Formula  Space group  Method  Result
Co$_4$Ni$_3$Pd  P2/m  MACE-MPA-0 (machine-learned potential)  G$_{VRH}$ 106.4 GPa; Young's modulus E in the Hill approximation 272.5 GPa; ν$_{VRH}$ 0.281; speed of sound (longitudinal, polycrystalline) 6.138 km/s; transverse acoustic velocity v$_T$ in polycrystalline form 3.390 km/s; elastic Debye temperature θ$_D$ 496.5 K
Cu6SnWS8  F-43m  MACE-MPA-0 (machine-learned potential)  G$_{VRH}$ 21.07 GPa; Young's modulus E in the Hill approximation 56.03 GPa; stiffness matrix element C11 74.08 GPa; stiffness matrix element C12 45.37 GPa; stiffness matrix element C44 27.24 GPa; ν$_{VRH}$ 0.330
WTiSiGe$_3$  Cm  PET-OMAD-S (machine-learned potential)  G$_{VRH}$ 104.9 GPa; Young's modulus E in the Hill approximation 254.7 GPa; ν$_{VRH}$ 0.214; speed of sound (longitudinal, polycrystalline) 5.684 km/s; transverse acoustic velocity v$_T$ in polycrystalline form 3.429 km/s; elastic Debye temperature θ$_D$ 459.6 K
In$_7$As$_2$Sb$_5$  R3m  MACE-MPA-0+D3(BJ) (machine-learned potential)  G$_{VRH}$ 17.33 GPa; Young's modulus E in the Hill approximation 46.27 GPa; stiffness matrix element C11 77.83 GPa; stiffness matrix element C12 35.93 GPa; stiffness matrix element C13 28.85 GPa; stiffness matrix element C33 78.17 GPa